Calculated properties

1. monoclinic SnBa2Te3 (C2/c): AMSET without the carriers' screening of phonons (r2SCAN's bands fitted to HSE06's, with spin-orbit coupling) mobility of electrons at 600 K by AMSET 14 cm²/(V s), peak power factor with electrons at 600 K by AMSET 11.2 μW/(cm K²), Seebeck coefficient with 10¹⁹ electrons per cm³ at 600 K by AMSET -412 μV/K, peak figure of merit with electrons at 600 K for an assumed lattice 0.49, mobility of electrons at 600 K by AMSET along the second-best axis 3 cm²/(V s), rate at which polar phonons scatter electrons in the pure crystal at 600 K 325.4 per ps
2. triclinic InZn3AgS5 (P1): AMSET without the carriers' screening of phonons (r2SCAN's bands fitted to HSE06's, with spin-orbit coupling) mobility of electrons at 600 K by AMSET 78 cm²/(V s), peak power factor with electrons at 600 K by AMSET 3.7 μW/(cm K²), Seebeck coefficient with 10¹⁹ electrons per cm³ at 600 K by AMSET -192 μV/K, peak figure of merit with electrons at 600 K for an assumed lattice 0.19, mobility of electrons at 600 K by AMSET along the second-best axis 78 cm²/(V s), rate at which polar phonons scatter electrons in the pure crystal at 600 K 96.0 per ps